At the r2SCAN+rVV10 level, NbF5 (space group Pmc2_1) shows a phonon entropy Sph(50 K) of 28.2 J/(mol K), a phonon entropy Sph(100 K) of 64.2 J/(mol K), a phonon entropy Sph(200 K) of 123.6 J/(mol K), a phonon entropy Sph(298 K) of 168.0 J/(mol K), a phonon entropy Sph(600 K) of 259.8 J/(mol K) and a phonon entropy Sph(1000 K) of 333.0 J/(mol K). Measurements on NbF5 (monoclinic, C2/m) find a standard entropy of 160 J/(mol K) (298 K).

At the r²SCAN level, Mn2LaGe2 (space group I4/mmm) shows a phonon entropy Sph(50 K) of 17.0 J/(mol K), a phonon entropy Sph(100 K) of 59.0 J/(mol K), a phonon entropy Sph(200 K) of 128.0 J/(mol K), a phonon entropy Sph(298 K) of 174.0 J/(mol K), a phonon entropy Sph(600 K) of 258.5 J/(mol K) and a phonon entropy Sph(1000 K) of 322.0 J/(mol K).

At the r²SCAN level, ZnMg2TeO6 (space group R3) shows a phonon entropy Sph(50 K) of 7 J/(mol K), a phonon entropy Sph(100 K) of 33 J/(mol K), a phonon entropy Sph(200 K) of 101 J/(mol K), a phonon entropy Sph(298 K) of 165 J/(mol K), a phonon entropy Sph(600 K) of 312 J/(mol K) and a phonon entropy Sph(1000 K) of 432 J/(mol K).

At the r2SCAN+U level, Y2MnPdO6 (space group P21/c) shows a phonon entropy Sph(50 K) of 10 J/(mol K), a phonon entropy Sph(100 K) of 45 J/(mol K), a phonon entropy Sph(200 K) of 127 J/(mol K), a phonon entropy Sph(298 K) of 199 J/(mol K), a phonon entropy Sph(600 K) of 352 J/(mol K) and a phonon entropy Sph(1000 K) of 475 J/(mol K).

According to r2SCAN+rVV10, Zn2Ag2Ba3P4 (space group P-3m1) has a phonon entropy Sph(50 K) of 56 J/(mol K), a phonon entropy Sph(100 K) of 161 J/(mol K), a phonon entropy Sph(200 K) of 315 J/(mol K), a phonon entropy Sph(298 K) of 416 J/(mol K), a phonon entropy Sph(600 K) of 603 J/(mol K) and a phonon entropy Sph(1000 K) of 741 J/(mol K).

At the r²SCAN level, GaCo4CuSe8 (space group F-43m) shows a phonon entropy Sph(50 K) of 28 J/(mol K), a phonon entropy Sph(100 K) of 118 J/(mol K), a phonon entropy Sph(200 K) of 288 J/(mol K), a phonon entropy Sph(298 K) of 412 J/(mol K), a phonon entropy Sph(600 K) of 645 J/(mol K) and a phonon entropy Sph(1000 K) of 822 J/(mol K).

At the r²SCAN level, oP10-CrB4 shows a phonon entropy Sph(50 K) of 0.0 J/(mol K), a phonon entropy Sph(100 K) of 2.5 J/(mol K), a phonon entropy Sph(200 K) of 17.5 J/(mol K), a phonon entropy Sph(298 K) of 39.5 J/(mol K), a phonon entropy Sph(600 K) of 101.5 J/(mol K) and a phonon entropy Sph(1000 K) of 158.5 J/(mol K).

According to r2SCAN+rVV10, BiPdGd (space group F-43m) has a phonon entropy Sph(50 K) of 19.8 J/(mol K), a phonon entropy Sph(100 K) of 54.9 J/(mol K), a phonon entropy Sph(200 K) of 101.4 J/(mol K), a phonon entropy Sph(298 K) of 130.2 J/(mol K), a phonon entropy Sph(600 K) of 181.8 J/(mol K) and a phonon entropy Sph(1000 K) of 219.9 J/(mol K).

At the r²SCAN level, Ba2BiSbO6 (space group C2/m) shows a phonon entropy Sph(50 K) of 35 J/(mol K), a phonon entropy Sph(100 K) of 98 J/(mol K), a phonon entropy Sph(200 K) of 205 J/(mol K), a phonon entropy Sph(298 K) of 284 J/(mol K), a phonon entropy Sph(600 K) of 443 J/(mol K) and a phonon entropy Sph(1000 K) of 567 J/(mol K).

At the r2SCAN+rVV10 level, BiY3S6 (space group R-3) shows a phonon entropy Sph(50 K) of 36 J/(mol K), a phonon entropy Sph(100 K) of 108 J/(mol K), a phonon entropy Sph(200 K) of 235 J/(mol K), a phonon entropy Sph(298 K) of 323 J/(mol K), a phonon entropy Sph(600 K) of 491 J/(mol K) and a phonon entropy Sph(1000 K) of 616 J/(mol K).

At the r²SCAN level, Ag6TeO6 (space group R-3) shows a phonon entropy Sph(50 K) of 79 J/(mol K), a phonon entropy Sph(100 K) of 173 J/(mol K), a phonon entropy Sph(200 K) of 312 J/(mol K), a phonon entropy Sph(298 K) of 415 J/(mol K), a phonon entropy Sph(600 K) of 621 J/(mol K) and a phonon entropy Sph(1000 K) of 783 J/(mol K).

According to r2SCAN+rVV10, Ca3Sr5Te8 (space group R-3m) has a phonon entropy Sph(50 K) of 110 J/(mol K), a phonon entropy Sph(100 K) of 294 J/(mol K), a phonon entropy Sph(200 K) of 541 J/(mol K), a phonon entropy Sph(298 K) of 694 J/(mol K), a phonon entropy Sph(600 K) of 970 J/(mol K) and a phonon entropy Sph(1000 K) of 1173 J/(mol K).

According to r²SCAN, MnSr2N3 (space group Cmce) has a phonon entropy Sph(50 K) of 10.2 J/(mol K), a phonon entropy Sph(100 K) of 39.0 J/(mol K), a phonon entropy Sph(200 K) of 94.8 J/(mol K), a phonon entropy Sph(298 K) of 139.2 J/(mol K), a phonon entropy Sph(600 K) of 230.4 J/(mol K) and a phonon entropy Sph(1000 K) of 303.6 J/(mol K).

According to r2SCAN+rVV10, HgMg3Te4 (space group P-43m) has a phonon entropy Sph(50 K) of 72.0 J/(mol K), a phonon entropy Sph(100 K) of 149.6 J/(mol K), a phonon entropy Sph(200 K) of 261.6 J/(mol K), a phonon entropy Sph(298 K) of 335.2 J/(mol K), a phonon entropy Sph(600 K) of 470.4 J/(mol K) and a phonon entropy Sph(1000 K) of 572.0 J/(mol K).

At the r²SCAN level, Er2Si2O7 (space group C2/m) shows a phonon entropy Sph(50 K) of 14 J/(mol K), a phonon entropy Sph(100 K) of 50 J/(mol K), a phonon entropy Sph(200 K) of 126 J/(mol K), a phonon entropy Sph(298 K) of 192 J/(mol K), a phonon entropy Sph(600 K) of 345 J/(mol K) and a phonon entropy Sph(1000 K) of 474 J/(mol K).

According to r²SCAN, Co4Ga3Al (space group P4/mmm) has a phonon entropy Sph(50 K) of 8.8 J/(mol K), a phonon entropy Sph(100 K) of 50.4 J/(mol K), a phonon entropy Sph(200 K) of 142.4 J/(mol K), a phonon entropy Sph(298 K) of 211.2 J/(mol K), a phonon entropy Sph(600 K) of 343.2 J/(mol K) and a phonon entropy Sph(1000 K) of 444.0 J/(mol K).

At the r²SCAN level, Sr2CuO6H6 (space group P2_1/c) shows a phonon entropy Sph(50 K) of 18 J/(mol K), a phonon entropy Sph(100 K) of 66 J/(mol K), a phonon entropy Sph(200 K) of 165 J/(mol K), a phonon entropy Sph(298 K) of 246 J/(mol K), a phonon entropy Sph(600 K) of 428 J/(mol K) and a phonon entropy Sph(1000 K) of 582 J/(mol K).

At the r2SCAN+U level, MnMg2SbO6 (space group P1) shows a phonon entropy Sph(50 K) of 4 J/(mol K), a phonon entropy Sph(100 K) of 25 J/(mol K), a phonon entropy Sph(200 K) of 91 J/(mol K), a phonon entropy Sph(298 K) of 155 J/(mol K), a phonon entropy Sph(600 K) of 302 J/(mol K) and a phonon entropy Sph(1000 K) of 423 J/(mol K).

At the r²SCAN level, wulfenite (PbMoO4) (space group I41/a) shows a phonon entropy Sph(50 K) of 23.4 J/(mol K), a phonon entropy Sph(100 K) of 60.0 J/(mol K), a phonon entropy Sph(200 K) of 118.2 J/(mol K), a phonon entropy Sph(298 K) of 161.4 J/(mol K), a phonon entropy Sph(600 K) of 252.0 J/(mol K) and a phonon entropy Sph(1000 K) of 324.6 J/(mol K). In the lab, it shows a standard entropy of 166 J/(mol K) (tetragonal).

At the r²SCAN level, Sn3Mg2O8 (space group C2/m) shows a phonon entropy Sph(50 K) of 12 J/(mol K), a phonon entropy Sph(100 K) of 47 J/(mol K), a phonon entropy Sph(200 K) of 139 J/(mol K), a phonon entropy Sph(298 K) of 225 J/(mol K), a phonon entropy Sph(600 K) of 417 J/(mol K) and a phonon entropy Sph(1000 K) of 575 J/(mol K).

At the r²SCAN level, HgRb2O2 (space group I4/mmm) shows a phonon entropy Sph(50 K) of 38.5 J/(mol K), a phonon entropy Sph(100 K) of 87.5 J/(mol K), a phonon entropy Sph(200 K) of 153.5 J/(mol K), a phonon entropy Sph(298 K) of 197.0 J/(mol K), a phonon entropy Sph(600 K) of 279.5 J/(mol K) and a phonon entropy Sph(1000 K) of 342.0 J/(mol K).

According to r2SCAN+rVV10, Ba(OH)2·3H2O (space group Pnma) has a phonon entropy Sph(50 K) of 17 J/(mol K), a phonon entropy Sph(100 K) of 56 J/(mol K), a phonon entropy Sph(200 K) of 130 J/(mol K), a phonon entropy Sph(298 K) of 190 J/(mol K), a phonon entropy Sph(600 K) of 330 J/(mol K) and a phonon entropy Sph(1000 K) of 459 J/(mol K).

According to r2SCAN+U, MnMgO2 (space group R-3m) has a phonon entropy Sph(50 K) of 2.0 J/(mol K), a phonon entropy Sph(100 K) of 12.4 J/(mol K), a phonon entropy Sph(200 K) of 44.0 J/(mol K), a phonon entropy Sph(298 K) of 72.8 J/(mol K), a phonon entropy Sph(600 K) of 134.4 J/(mol K) and a phonon entropy Sph(1000 K) of 183.6 J/(mol K).

According to r2SCAN+rVV10, 2H β-GaSe has a phonon entropy Sph(50 K) of 8.8 J/(mol K), a phonon entropy Sph(100 K) of 25.2 J/(mol K), a phonon entropy Sph(200 K) of 52.0 J/(mol K), a phonon entropy Sph(298 K) of 70.0 J/(mol K), a phonon entropy Sph(600 K) of 103.8 J/(mol K) and a phonon entropy Sph(1000 K) of 129.0 J/(mol K). Measurements on GaSe (P63/mmc) find a standard entropy of 70.3 J/(mol K) (298 K).